Simulation summary

| crystal | symmetry | functional | manganese 3d occupation number per atom | centroid of the occupied Mn 3d PDOS (EF = 0) [eV] | nickel 3d occupation number per atom | centroid of the occupied Ni 3d PDOS (EF = 0) [eV] | platinum 5d occupation number per atom | centroid of the occupied Pt 5d PDOS (EF = 0) [eV] |
|---|---|---|---|---|---|---|---|---|
| tetragonal MnNiPtZn | I-4m2 | r2SCAN | 5.6 | -3.31 | 9.0 | -1.71 | 9.2 | -4.00 |